{"compound": "TiScRbBr6", "space_group": "C2/c, monoclinic", "method": "r²SCAN+U+rVV10", "ΔH_f [eV atom⁻¹]": -1.79}
{"compound": "ZnHgMg2S4", "space_group": "I-42m, tetragonal", "method": "WC", "remark": "doubtful: it includes the strain energy of another functional's geometry", "ΔH_f [eV atom⁻¹]": -0.97}
{"compound": "stannite HgCu2SiTe4", "method": "r²SCAN+rVV10", "ΔH_f [eV atom⁻¹]": -0.13}
{"compound": "AlZr3C", "space_group": "Pm-3m, cubic", "method": "LAK", "remark": "doubtful: it includes the strain energy of another functional's geometry", "ΔH_f [eV atom⁻¹]": -0.59}